Simulation summary

| crystal | space group | theory | result |
|---|---|---|---|
| LiAgZnGeS<sub>4</sub> | No. 7 | HSE06 | volume of the conventional unit cell 334.9 Å³; number of atoms in the cell 16 |
| NaCa<sub>3</sub>Bi<sub>2</sub>H | No. 71 | PET-OMat-S (machine-learned potential) | volume of the conventional unit cell 380.9 Å³; number of atoms in the cell 14; volume per atom 27.21 Å³ |
| CeNiSn | No. 194 | PBEsol | unit-cell volume 126.5 Å³; number of formula units Z 2 |
| NaYRuH<sub>6</sub> | No. 216 | LDA | conventional cell volume 322.4 Å³; number of atoms in the cell 36; volume per atom 8.957 Å³ |
| Sc<sub>4</sub>Nb<sub>5</sub>C<sub>4</sub>N<sub>5</sub> | No. 107 | r2SCAN | unit cell volume (36 atoms) 403.6 Å³; volume per atom 11.21 Å³ |
| half-Heusler TiNiSb | - | r2SCAN+rVV10 | unit cell volume 204.5 Å³; number of formula units Z 4; volume per atom 17.04 Å³ |
| Zr2Cu4GaAl | P-3m1 | r2SCAN | cell volume V 121.5 Å³; number of formula units Z 1 |
| Bi<sub>2</sub>IrTe<sub>5</sub> | No. 10 | r2SCAN+rVV10 | volume of the conventional unit cell (80 atoms) 2497 Å³; volume per atom 31.21 Å³ |